Computed values

Crystal	Space group	Theory	Result
ScVAsSe2	No. 129	r²SCAN+rVV10	unit-cell volume 232.6 Å³; number of formula units Z 2
Na2Pb2Fe5O11	P1	r²SCAN+rVV10	unit-cell volume (Z = 1) 268.2 Å³
(Se2S6)(I2)	No. 8	r²SCAN+rVV10	unit-cell volume (Z = 2) 653.4 Å³
Mg4Pt2PdZn	No. 166	r²SCAN	unit-cell volume (hexagonal axes, Z = 3) 380.2 Å³
InGaSeTe	No. 69	GGA-PBEsol	unit-cell volume 851.7 Å³; number of atoms in the cell 32
Li4H3F	No. 156	HSE	unit-cell volume 78.48 Å³; number of atoms in the cell 8; volume per atom 9.810 Å³
SrPt2Zn3	No. 191	GGA-PBEsol	unit-cell volume 107.7 Å³; number of atoms in the cell 6
In2Zr6C3S6	No. 148	r²SCAN	unit-cell volume (hexagonal axes, Z = 3) 979.2 Å³; volume per atom 19.20 Å³